DFT results

Ag4ZnF7 in #12 | r2SCAN meta-GGA (remark: has imaginary modes) | wavenumber of the most imaginary phonon mode: -83 1/cm
GaZr2(PO4)3 in #167 | r2SCAN meta-GGA (remark: has imaginary modes) | wavenumber of the most imaginary phonon mode: -57 1/cm | frequency of the highest phonon mode: 1228 1/cm | highest Γ-point LO phonon wavenumber: 1228 1/cm
Bi3SnO7 in #20 | r2SCAN meta-GGA (remark: has imaginary modes) | wavenumber of the most imaginary phonon mode: -226 1/cm
BaAg2HfF8 in #10 | r2SCAN meta-GGA (remark: has imaginary modes) | wavenumber of the most imaginary phonon mode: -72 1/cm | frequency of the highest phonon mode: 578 1/cm
La2MnSnO6 in R-3 | r²SCAN+U (remark: has imaginary modes) | wavenumber of the most imaginary phonon mode: -33 1/cm | frequency of the highest phonon mode: 649 1/cm
La2ZnTiO6 in R-3 | r2SCAN meta-GGA (remark: has imaginary modes) | wavenumber of the most imaginary phonon mode: -31 1/cm | frequency of the highest phonon mode: 721 1/cm
Ba4Nb3O12 in #186 | r2SCAN meta-GGA (remark: has imaginary modes) | wavenumber of the most imaginary phonon mode: -31 1/cm
SrMnF6 in #225 | r²SCAN+U (remark: has imaginary modes) | wavenumber of the most imaginary phonon mode: -34 1/cm | frequency of the highest phonon mode: 706 1/cm | highest Γ-point LO phonon wavenumber: 701 1/cm
SrLaGaS4 in P21/m | r²SCAN+rVV10 (remark: has imaginary modes) | wavenumber of the most imaginary phonon mode: -58 1/cm | frequency of the highest phonon mode: 405 1/cm | highest Γ-point LO phonon wavenumber: 405 1/cm
SrHfO3 in P4mm | r2SCAN meta-GGA (remark: has imaginary modes) | wavenumber of the most imaginary phonon mode: -168 1/cm | frequency of the highest phonon mode: 875 1/cm | highest Γ-point LO phonon wavenumber: 758 1/cm
Cs2ZnOs(CN)6 in #225 | r2SCAN meta-GGA (remark: has imaginary modes) | wavenumber of the most imaginary phonon mode: -38 1/cm | frequency of the highest phonon mode: 2212 1/cm
TbAgSe2 in #109 | r2SCAN meta-GGA (remark: has imaginary modes) | wavenumber of the most imaginary phonon mode: -53 1/cm | frequency of the highest phonon mode: 219 1/cm | highest Γ-point LO phonon wavenumber: 219 1/cm
La4FeOS6 in #186 | r2SCAN meta-GGA (remark: has imaginary modes) | wavenumber of the most imaginary phonon mode: -26 1/cm | frequency of the highest phonon mode: 401 1/cm | highest Γ-point LO phonon wavenumber: 396 1/cm
Tl3TiF6 in Immm | r²SCAN+U (remark: has imaginary modes) | wavenumber of the most imaginary phonon mode: -133 1/cm | frequency of the highest phonon mode: 552 1/cm | highest Γ-point LO phonon wavenumber: 551 1/cm
VMo2S4 in #12 | r2SCAN meta-GGA (remark: has imaginary modes) | wavenumber of the most imaginary phonon mode: -116 1/cm
Sr2P2O7 in C2/m | r2SCAN meta-GGA (remark: has imaginary modes) | wavenumber of the most imaginary phonon mode: -75 1/cm | frequency of the highest phonon mode: 1201 1/cm | highest Γ-point LO phonon wavenumber: 1200 1/cm